With r2SCAN+rVV10, under hydrostatic pressure, we obtain for LiAs3O4Cl2 (P1) a B (hydrostatic compression) of 32 GPa.